Simulation summary

Crystal	Symmetry	Method	Result
Au5Cu2	C2/c, #15	PBEsol	unit cell volume (Z = 4) 435.3 Å³
In3Au4Zn	P4/mmm, #123	PBEsol	unit cell volume (8 atoms) 149.5 Å³; volume per atom 18.69 Å³
PdPt2RhSe4I2F2	Pm, #6	rev-vdW-DF2	volume of the unit cell (12 atoms) 267.8 Å³; volume per atom 22.32 Å³
SnGeSe2	Imma, #74	PBEsol	unit cell volume (32 atoms) 762.6 Å³
YTeCl	Pnma, #62	r2SCAN	conventional cell volume 369.7 Å³; number of atoms in the cell 12
BeO	F-43m	HSE06	unit cell volume 54.48 Å³; number of formula units Z 4; volume per atom 6.810 Å³
Zr3SiO4	Imm2	PBEsol	cell volume V 198.8 Å³; number of atoms in the cell 16; volume per atom 12.42 Å³
V2Re7	P-3m1, #164	PET-OMAD-S (machine-learned potential)	unit-cell volume (9 atoms) 128.1 Å³
boron nitride	Fmm2, #42	LDA	cell volume V (Z = 4) 69.95 Å³
ScNaS2O8	C2/m	r2SCAN	volume of the unit cell (24 atoms) 310.3 Å³
BaMg2Si2O7	C2/c, #15	rigid-ion Morse (force field)	unit cell volume (Z = 8) 1278 Å³; volume per atom 13.31 Å³
TaWNiCu	Pmmm, #47	PBEsol	unit-cell volume 54.70 Å³; number of formula units Z 1; volume per atom 13.67 Å³